Simulation summary

| crystal | space group | method | result |
|---|---|---|---|
| hexagonal Ca3Ni7C2 | #194 | DFT (PBE) | volume of the unit cell 319.4 Å³; number of atoms in the cell 24; volume per atom 13.31 Å³ |
| orthorhombic Pd5Pt6Ag | #71 | DFT (r2SCAN) | volume of the unit cell (Z = 2) 365.5 Å³ |
| triclinic AgPu(PO4)2 | #2 | DFT (r2SCAN) | volume of the unit cell (Z = 1) 176.3 Å³ |
| NbAlMo6 | P4/mmm | PET-OMat-S (machine-learned potential) | volume of the unit cell 127.5 Å³; number of formula units Z 1 |
| rhombohedral ZrSiO4 | #166 | DFT (PBE) | volume of the unit cell (hexagonal axes) 824.1 Å³; number of atoms in the cell 36 |
| orthorhombic Ni4InSn2Sb | #25 | PET-OMat-S (machine-learned potential) | volume of the unit cell (Z = 1) 133.4 Å³; volume per atom 16.68 Å³ |
| tetragonal Li2La2Si3O10 | #139 | MACE-MPA-0 (machine-learned potential) | volume of the unit cell (Z = 2) 363.3 Å³; volume per atom 10.69 Å³ |
| orthorhombic K2TaTcO5F | #65 | DFT (r2SCAN) | volume of the unit cell 509.6 Å³; number of formula units Z 4 |
| monoclinic NpPd2Sb | #14 | r²SCAN+rVV10 | volume of the unit cell (Z = 4) 335.4 Å³; volume per atom 20.96 Å³ |
| tetragonal Zr2AsN | #123 | DFT-LDA | volume of the unit cell 63.22 Å³; number of atoms in the cell 4; volume per atom 15.81 Å³ |
| tetragonal Li2SnSiTe4 | #121 | DFT (r2SCAN) | volume of the unit cell (16 atoms) 467.4 Å³; volume per atom 29.21 Å³ |
| NaPuVCl6 | P-31c | r²SCAN+U+rVV10 | volume of the unit cell (Z = 2) 459.2 Å³ |
| monoclinic LiAg2Cu2Cl5 | #8 | DFT (PBEsol) | volume of the unit cell (Z = 2) 418.5 Å³; volume per atom 20.93 Å³ |
| tetragonal MgCu3 | #139 | EAM (force field) | volume of the unit cell (Z = 2) 118.4 Å³ |
| AgCd2GaO4 | Aem2 | DFT (PBEsol) | volume of the unit cell 474.0 Å³; number of formula units Z 4 |
| tetragonal CaCu2GaAl | #119 | PBEsol+D3(BJ) | volume of the unit cell (10 atoms) 166.3 Å³ |
| Mg2Cd4Se5S | P1 | PET-OMat-S (machine-learned potential) | volume of the unit cell (Z = 1) 338.4 Å³; volume per atom 28.20 Å³ |
| TaPt | Pmma | hybrid DFT (HSE06) | volume of the unit cell 64.43 Å³; number of atoms in the cell 4 |
| PbZrO3 | Amm2 | LAK | volume of the unit cell 151.3 Å³; number of formula units Z 2 |
| monoclinic TeSe2 | #5 | rVV10 | volume of the unit cell 175.4 Å³; number of atoms in the cell 6 |
| NbWMoO9 | P3m1 | DFT (r2SCAN) | volume of the unit cell (Z = 1) 172.8 Å³ |
| trigonal Hf4S3Se3Te2 | #156 | r²SCAN+rVV10 | volume of the unit cell 308.7 Å³; number of formula units Z 1 |
| LuPS4 | P-1 | r²SCAN+rVV10 | volume of the unit cell (Z = 2) 275.3 Å³ |
| orthorhombic MgCd2HgTe4 | #38 | r²SCAN+D3(BJ) | volume of the unit cell 548.8 Å³; number of formula units Z 2 |
| rhombohedral SbGaF6 | #148 | r²SCAN+D3(BJ) | volume of the unit cell (hexagonal axes, Z = 3) 325.5 Å³ |
| tetragonal W2PtAl5 | #123 | DFT (r2SCAN) | volume of the unit cell (Z = 1) 119.9 Å³; volume per atom 14.99 Å³ |
| tetragonal ScZr3P2 | #107 | DFT (PBEsol) | volume of the unit cell (12 atoms) 215.4 Å³ |
| tetragonal SrAgBi | #109 | r²SCAN+D3(BJ) | volume of the unit cell (12 atoms) 369.7 Å³; volume per atom 30.81 Å³ |
| trigonal Cs2PuCl6 | #164 | PET-OMat-S (machine-learned potential) | volume of the unit cell (9 atoms) 317.2 Å³ |
| tetragonal Pt5AgP | #123 | DFT (PBEsol) | volume of the unit cell (7 atoms) 106.6 Å³; volume per atom 15.22 Å³ |
| hexagonal Pd2Ge | #194 | DFT (PBEsol) | volume of the unit cell (Z = 2) 87.68 Å³; volume per atom 14.61 Å³ |
| tetragonal GdCdSn2 | #123 | DFT (r2SCAN) | volume of the unit cell 99.96 Å³; number of atoms in the cell 4; volume per atom 24.99 Å³ |